First-principles data

orthorhombic BaPrNiO4 (No. 65) (u: 7.0, j: 0.7, double counting: following, kelvin: 1200) was studied in PBEsol+DMFT at 1200 K with U = 7 eV and J = 0.7 eV (remark: 4f levels left out), where its magnetic-ion PDOS normalized to the total DOS at the poorer DMFT gap edge (0 when the gap is absent or determined by a wide band) equals 30 %.

Within r²SCAN, monoclinic K2Tl4(CO3)3 (No. 8) is found to have a calculated density of 5.28 g cm⁻³, an E_hull (compound itself excluded from the hull) of 25 meV per atom and a cohesion energy of 4.68 eV atom⁻¹.

tetragonal Li2SrAs2 (No. 139) was studied in HSE, where its calculated band gap equals 0.22 eV.

A two-dimensional structure of monoclinic ordered Bi2S1.5Te1.5 (No. 8) (1 ML) was studied in DFT-LDA, where its cleavage energy equals 0.34 J/m².